We ran DFT (r2SCAN) on a (110) slab of Zr3Cu (space group P4/mmm) (terminated by Zr3Cu over Zr3Cu) and found that its surface energy σ is 1.72 J/m2.
We ran DFT (r2SCAN) on a (0001) slab of SrCa2V2O8 (space group R-3) (terminated by Ca over 3 O) and found that its outward relaxation of surface Ca atoms relative to the slab center is -0.23 Å.
We ran r²SCAN+U shifted to the HSE06 gap on SrNiRu2O8 (space group C2/m) and found that its calculated offset of the absorption onset above the band gap is 0.23 eV, its energy at which direct absorption first reaches 10 per micrometre is 2.93 eV, its direct absorption coefficient at 589 nm is 0.00 per μm and its η_max of an ideal 0.5 μm thick solar cell (direct transitions only) is 12.6 %.
When CdAsO2F (space group P21/m) is calculated with hybrid DFT (HSE06), the calculated band gap E_g is 3.43 eV.
When HfAgAu2 (space group Pmmn) is calculated with DFT (r2SCAN), the density of states at the Fermi level is 0.41 per eV per atom.
When Tl3AsS3 (space group P2_13) is calculated with r²SCAN+rVV10, the magnetic moment per atom is 0.00 μ_B/atom.
We ran r²SCAN with spin–orbit coupling on holes in CaHfO3 (space group R-3) and found that its thermoelectric power at 600 K and a carrier density of 1e+18 cm⁻³ is 856 μV K⁻¹, its thermoelectric power at 600 K and a carrier density of 1e+19 cm⁻³ is 658 μV K⁻¹, its thermoelectric power at 600 K and a carrier density of 1e+20 cm⁻³ is 460 μV K⁻¹ and its thermoelectric power at 600 K and a carrier density of 1e+21 cm⁻³ is 262 μV K⁻¹.
We ran DFT (r2SCAN) on ZnGa3Sn (space group P2_1/m) and found that its absorption cross section per unit volume of a small sphere in water from 400 to 700 nm is 6.3 μm²/μm³ and its absorption cross section per unit volume of a small sphere in water from 700 to 1350 nm is 1.6 μm²/μm³.
When Mn2Co2Ir2GaAl (space group P-4m2) is calculated with DFT (r2SCAN), the number of electrons in occupied 3d states per Mn atom is 5.6, the centre of gravity of the occupied Mn 3d states with respect to the Fermi energy is -2.97 eV, the number of electrons in occupied 3d states per Co atom is 7.8, the centre of gravity of the occupied Co 3d states with respect to the Fermi energy is -2.24 eV, the number of electrons in occupied 5d states per Ir atom is 8.2 and the centre of gravity of the occupied Ir 5d states with respect to the Fermi energy is -3.47 eV.
We ran DFT (r2SCAN) on the 119Sn Mössbauer spectrum of Mn3Sn2V(PO4)6 (space group R3) and found that its mean isomer shift δ with respect to CaSnO3 or SnO2 is 2.26 mm/s.
When the Li_Cd defect in MgCd4Te5 (space group R3m) (3a (0, 0, 0.4), allowed μ_i giving the lowest defect ΔH_f) is calculated with r²SCAN+rVV10 with HSE06 band edges (remark: further charges may be stable), the formation energy at the VBM for charge state +1 is 1.39 eV and the formation energy at the VBM for charge state -1 is 1.10 eV.
When CaY2Au3In3 (space group Amm2) is calculated with DFT (r2SCAN), the Ca 3d partial density of states at the Fermi level per eV per Ca atom is 0.43, the Y 4d partial density of states at the Fermi level per eV per Y atom is 0.71, the Au 5d partial density of states at the Fermi level per eV per Au atom is 0.063, the In 5s partial density of states at the Fermi level per eV per In atom is 0.031 and the In 5p partial density of states at the Fermi level per eV per In atom is 0.41.
We ran r²SCAN with hybrid band edges on Zr0.6Si0.4O1.71N0.19 deposited on 4H-SiC (remark: a learned potential made the glass; this method failed a lab check: barrier for electrons) and found that its CBO (Zr0.6Si0.4O1.71N0.19 relative to 4H-SiC) is 0.963 eV.
We ran DFT (r2SCAN) on TaAg4 (space group C2/m) and found that its density of states within about 0.4 eV of the Fermi energy is 0.696 states/eV per atom.
We ran DFT (r2SCAN) on Ba2AgZn4Ga3 (space group P-4m2) and found that its rigidity modulus is 26.7 GPa, its modulus of elasticity is 68.5 GPa, its Poisson's coefficient ν is 0.28, its theoretical density is 6.38 g/cm³, its inverse volume compressibility is 52.6 GPa and its elastic anisotropy (universal index) is 0.65.
When monolayer α-In2Se3 (tetrahedral In down) on Al(110) is calculated with r²SCAN+rVV10 (remark: the sheet didn't stay whole), the work of adhesion W_adh for rigid separation is 1.57 J/m2, the interfacial spacing is 2.47 Å, the WF of the contact is 4.15 eV and the vacuum-level shift ΔE_vac upon sheet adsorption is 1.34 eV.